VInO3 (Pnma, orthorhombic), start: r²SCAN by G₀W₀@r2SCAN -> CBM exchange splitting ΔEex (G₀W₀/r²SCAN) 0.00 eV, VBM spin splitting from G0W0 with an r2SCAN starting point 0.00 eV
calcite-type VBO3 (R-3c, rhombohedral), start: r²SCAN by G₀W₀@r2SCAN -> CBM exchange splitting ΔEex (G₀W₀/r²SCAN) 1.33 eV, VBM spin splitting from G0W0 with an r2SCAN starting point 2.98 eV